DFT results

tetragonal Pb₂CaSrS₆ (I4̄2m) was studied in DFT-PBEsol, where its volume of the unit cell equals 533.9 Å³, its number of formula units Z equals 2 and its volume per atom equals 26.70 Å³.
Within DFT (r2SCAN), Li2WO4-IV (C2/c) is found to have a conventional cell volume (Z = 4) of 281.1 Å³.